Simulation summary

Q: What does HISS give for TiAgF6 in P-1 (+1.5% biaxial strain in the (001) plane)?
A: The magnetic moment per atom is 0.12 μ_B/atom.

Q: What does r2SCAN+rVV10 give for monoclinic C<sub>6</sub>H<sub>8</sub>CoO<sub>4</sub> in P2/c?
A: The Co 3d orbital occupancy per atom is 7.2, the centroid of the occupied Co 3d PDOS (E<sub>VBM</sub> = 0) is -1.76 eV, the H 1s orbital occupancy per atom is 0.7, the centroid of the occupied H 1s PDOS (E<sub>VBM</sub> = 0) is -5.32 eV, the C 2p orbital occupancy per atom is 2.6 and the centroid of the occupied C 2p PDOS (E<sub>VBM</sub> = 0) is -5.57 eV.

Task: estimate the PBEsol result for tetragonal NSi<sub>2</sub>Y<sub>4</sub> in I4/mmm.
Answer: density of states within about 0.2 eV of the Fermi energy 0.731 states/eV per atom, Hill-averaged shear modulus G<sub>H</sub> 50.70 GPa, Hill Young's modulus E<sub>H</sub> 128.3 GPa, single-crystal elastic constant C11 197.1 GPa, single-crystal elastic constant C12 30.17 GPa and single-crystal elastic constant C13 51.00 GPa

Q: What does r2SCAN give for orthorhombic CdMgS<sub>2</sub> in Pna2<sub>1</sub>?
A: The V<sub>zz</sub>(Mg) is -0.097 ×10²¹ V/m², the EFG asymmetry (Mg) is 0.92, the abs(C<sub>Q</sub>) for Mg is 0.466 MHz, the highest ν<sub>NQR</sub>(Mg) is 0.125 MHz, the V<sub>zz</sub>(Cd) is 0.56 ×10²¹ V/m² and the EFG asymmetry (Cd) is 0.91.

Q: What does HSE06 give for tetragonal Pd<sub>5</sub>ZnZr in P4/mmm?
A: The bulk modulus B<sub>0</sub> is 145 GPa.

Task: estimate the r2SCAN result for rhombohedral AlMg<sub>16</sub>Sr<sub>2</sub> in R3m.
Answer: density of states at the Fermi energy 0.44 per eV per atom

Q: What does r2SCAN give for InGaAsSb in P-4m2?
A: The unit-cell parameter a is 4.318 Å, the unit-cell parameter c is 12.31 Å, the density ρ is 5.515 g/cc and the average nearest-neighbor distance ⟨d<sub>NN</sub>⟩ is 2.606 Å.

Q: What does r2SCAN give for Fr2Na3ICl4 in Cm (remark: doubtful: this method may have relaxed the cell to another structure than the given one)?
A: The highest zone-center phonon frequency of the computed cell is 235.8 1/cm.

Task: estimate the PBEsol+DMFT result for Nb2Pd in C2/m.
Answer: largest lasting magnetic moment of any d shell in the paramagnetic regime 0.097 μ_B, max. instantaneous d moment 1.742 μ_B and quasiparticle mass enhancement 1/Z 1.107

Q: What does r2SCAN with HSE06 band edges give for C<sub>N</sub> in monoclinic N<sub>6</sub>Sc<sub>5</sub>Y in C2/m (4i site at (0.26, 0, 0.74), under the growth conditions most favorable for the defect)?
A: The formation energy (charge +1, Fermi level at VBM) is 1.95 eV, the formation energy (charge 0, Fermi level at VBM) is 1.25 eV and the formation energy (charge -1, Fermi level at VBM) is 1.67 eV.

Task: estimate the r2SCAN result for Sc2Pt9Ga in P4/mmm.
Answer: Ga 4p orbital occupancy per atom 2.1 and barycentre of the filled part of the Ga 4p band referenced to the Fermi energy -4.92 eV

Q: What does r2SCAN give for orthorhombic BaSn<sub>5</sub> in Immm?
A: The ε″ (interband, 0.5 eV) is 102, the ε″ (interband, 0.75 eV) is 55, the ε″ (interband, 1 eV) is 41, the ε″ (interband, 1.25 eV) is 36, the ε″ (interband, 1.5 eV) is 30 and the ε″ (interband, 2 eV) is 20.

Task: estimate the r2SCAN+U result for Cd2FeNpO6 in P-1.
Answer: energy above the convex hull 68 meV atom⁻¹, density ρ 7.89 g/cc and E<sub>form</sub> (SOC) -2.127 eV per atom

Task: estimate the HSE06+BSE result for C5H11NO5 in Cc.
Answer: electron–hole binding energy of the lowest direct excitonic state 4.110 eV, E<sub>X</sub> (lowest bright state) 5.603 eV and refractive index at 589 nm including excitonic effects 1.640

Task: estimate the HSE06 result for FrKHfO3 in Cmcm.
Answer: calculated E<sub>g</sub>^dir 4.77 eV, calculated band gap with SOC 4.65 eV and calculated minimum direct band gap with spin-orbit coupling 4.74 eV

Q: What does r2SCAN with HSE06 band edges give for V<sub>Ca</sub> in monoclinic CaHNaO<sub>4</sub>Si in P2<sub>1</sub>?
A: The zero-phonon line (ZPL) for electron capture at q = -1 is 3.57 eV, the lattice relaxation energy for electron capture by the -1 charge state is 1.25 eV, the avg. phonon energy (e⁻ capture at q = -1) is 95 meV, the lower limit of the Huang-Rhys parameter for electron capture at q = -1 is 13.1, the classical barrier for nonradiative electron capture in the -1 charge state is 1.09 eV and the emission maximum assuming radiative electron capture by a center of charge -1 is 2.33 eV.

Q: What does r2SCAN + spin-orbit coupling give for orthorhombic Ba<sub>2</sub>F<sub>6</sub>Hg in Immm?
A: The valence-band spin-splitting energy is 0.00 meV, the valence-band spin-splitting coefficient α is 0.00 eV Å, the conduction-band spin splitting is 0.00 meV and the conduction-band spin-splitting coefficient α is 0.00 eV Å.

Q: What does HSE06 give for tetragonal AlCa<sub>2</sub>O<sub>6</sub>V in I4<sub>1</sub>/a?
A: The calculated E<sub>gap</sub> is 3.58 eV.

Task: estimate the HSE06+D3 result for orthorhombic MgO<sub>2</sub>Sn in Imma.
Answer: cell volume per atom 16.4 Å^3/atom

Q: What does r2SCAN with HSE06 band edges give for O on As's site in Mg2Si2AsP3 in C2?
A: The number of singly occupied orbitals in the +1 charge state is 0.00, the number of singly occupied orbitals in the 0 charge state is 1 and the number of singly occupied orbitals in the -1 charge state is 0.00.

Q: What does r2SCAN give for monoclinic As<sub>4</sub>Ca<sub>3</sub>Pd<sub>2</sub> in C2/m?
A: The average Bader volume of Ca is 13.7 Å^3, the average Bader volume of Pd is 20.8 Å^3 and the average Bader volume of As is 26.0 Å^3.

Q: What does r2SCAN give for tetragonal GaLa<sub>2</sub>Pd<sub>4</sub>Sb<sub>3</sub> in P-4m2?
A: The La 5d orbital occupancy per atom is 2.1, the barycentre of the filled part of the La 5d band referenced to the Fermi energy is -2.38 eV, the La 4f orbital occupancy per atom is 0.2, the barycentre of the filled part of the La 4f band referenced to the Fermi energy is -1.73 eV, the Pd 4d orbital occupancy per atom is 9.3 and the barycentre of the filled part of the Pd 4d band referenced to the Fermi energy is -3.49 eV.

Q: What does r2SCAN give for tetragonal Cu<sub>4</sub>GaGe<sub>3</sub>La<sub>2</sub> in P-4m2?
A: The La 5d orbital occupancy per atom is 2.3, the barycentre of the filled part of the La 5d band referenced to the Fermi energy is -2.57 eV, the La 4f orbital occupancy per atom is 0.2, the barycentre of the filled part of the La 4f band referenced to the Fermi energy is -1.86 eV, the Cu 3d orbital occupancy per atom is 9.7 and the barycentre of the filled part of the Cu 3d band referenced to the Fermi energy is -3.39 eV.

Q: What does r2SCAN + spin-orbit coupling give for orthorhombic BFeNb in Pnma?
A: The orbital moment μ<sub>L</sub> of Fe for b-axis magnetisation is 0.051 μ_B and the iron orbital moment m<sub>orb</sub> for S ∥ c is 0.045 μ_B.